Calculated properties

a photodiode's simulation (drift-diffusion, with HSE06's gap and AMSET on r2SCAN's bands) gives BaPo (Fm-3m, No. 225) a bandwidth (BW) as a photodiode of 1.38 GHz, an efficiency-bandwidth product of 1.38 GHz, a photocurrent density at saturation of 63.8 A/cm² and a quantum efficiency η at λ = 193 nm of 100 %.